Simulation summary

r2SCAN gives Zn4Cu5Pt (space group No. 12) an imaginary part of the dielectric constant due to interband transitions at 3 eV of 9.5 and an imaginary part of the dielectric constant due to interband transitions at 5 eV of 6.3.